Computed values

We ran r2SCAN on Nb6VAu in Cmmm and found that its log moment slope with log volume is 8.60 and its hydrostatic bulk modulus is 176 GPa.
We ran r2SCAN on ZnMnScS4 in Imma and found that its log moment slope with log volume is 0.38 and its hydrostatic bulk modulus is 81.5 GPa.